Crystal; Symmetry; System; Functional; Remark; Result
monoclinic Sc3SiTe2; C2/m, monoclinic; -; HSE06; -; theoretical electronic band gap 0.00 eV
rhombohedral Sn3TeSe8; R-3m, rhombohedral; Co-on-Sn substitution (CoSn), in the growth that favours it most; r2SCAN+rVV10 with HSE06 band edges; -; "E_form at the VBM (q = +1) 0.89 eV; E_form at the VBM (q = 0) 0.54 eV; E_form at the VBM (q = -1) 0.72 eV"
tetragonal Ba(PF6)2; P-4m2, tetragonal; p-type conduction; r2SCAN + SOC; The holes are so heavy that they may hop rather than move in bands, which the calculation assumes; "S at carrier concentration 1e+18 cm⁻³ and T = 900 K 879 μV K⁻¹; S at carrier concentration 1e+19 cm⁻³ and T = 900 K 681 μV K⁻¹; S at carrier concentration 1e+20 cm⁻³ and T = 900 K 482 μV K⁻¹; S at carrier concentration 1e+21 cm⁻³ and T = 900 K 283 μV K⁻¹"
HfZrTiNi2Pd2As4; Pm; -; r²SCAN; -; "plasma energy 1.03 eV; square root of the mean-square Fermi velocity 2.24 ×10⁵ m/s; λ × ρ_0 111 ×10⁻¹⁶ Ω m²; ω_p,min 0.81 eV; maximum plasma energy ħω_p 1.13 eV; best-axis ρλ 87.9 ×10⁻¹⁶ Ω m²"
cubic CoTiTe; F-43m, cubic; (3 3 1) surface plane, no spin; LDA; -; surface energy 0.91 J/m²
BiNb2O6; C2/m; -; r²SCAN; -; "average Bader charge of Bi 2.02 e; average Bader charge of Nb 2.68 e; average Bader charge of O -1.23 e"
trigonal BaAu2Te2; P-3m1, trigonal; -; rev-vdW-DF2; -; bulk modulus B 41 GPa
Sr2GaGeP; P21/m; -; HSE06 + SOC; -; "equilibrium electron-hole pair density of the undoped crystal at 300 K 9.2e+15 cm⁻³; equilibrium electron-hole pair density of the undoped crystal at 600 K 1.2e+18 cm⁻³; equilibrium electron-hole pair density of the undoped crystal at 900 K 8.5e+18 cm⁻³"
C14H28Co3N6O20P4; P-1; -; HSE06; -; theoretical electronic band gap 4.41 eV
Ge2SeS; P21/m; neutral S vacancy, S-rich; r2SCAN+rVV10; -; E_f 2.55 eV
monoclinic NbW6Mo3; P21/m, monoclinic; -; r²SCAN; -; "average Bader volume per Nb atom 13.6 Å³; average Bader volume per W atom 16.9 Å³; average Bader volume per Mo atom 15.1 Å³"
NaPmMgBr6; P-31c; -; r2SCAN+rVV10; 4f levels left out; "formation energy relative to the convex hull 38 meV atom⁻¹; mass per unit volume 4.06 g/cm³"
orthorhombic YZr5Si5O20(PO4); C222, orthorhombic; -; r²SCAN; -; "formation energy relative to the convex hull 18 meV atom⁻¹; energy of cohesion 6.93 eV atom⁻¹; mass per unit volume 4.56 g/cm³"
tetragonal TiSnO3; I4/m, tetragonal; vacancy on the O sublattice (VO), site 8h at 0.05 0.76 0; r2SCAN+rVV10 with HSE06 band edges; "further charges may be stable; By its imaginary polar vibration the perfect crystal would distort at 0 K, and these numbers are for the undistorted form"; "zero-phonon line for hole capture in charge state +1 1.60 eV; reorganization energy for hole capture by the q = +1 defect 0.75 eV; avg. phonon energy (h⁺ capture at q = +1) 67 meV; lower limit on the Huang–Rhys factor for hole capture by a center of charge +1 11.2; classical barrier for nonradiative hole capture in charge state +1 0.24 eV; peak photon energy emitted if hole capture by the +1 charge state is radiative 0.85 eV"
hexagonal Th6TcIn2; P-62m, hexagonal; -; r²SCAN; -; density of states at the Fermi energy including spin-orbit interaction 0.82 per eV per atom
orthorhombic Ta11Ru; Immm, orthorhombic; -; r²SCAN; -; "unscreened intraband plasma energy 6.18 eV; lowest principal unscreened plasma frequency 5.62 eV; lowest-energy plasmon 22.18 eV; localised surface plasmon Q factor (−ε_1/ε_2) for 633 nm light 0.17; solar absorptance at zero transmittance 35 %; VLT (10 nm film) 24 %"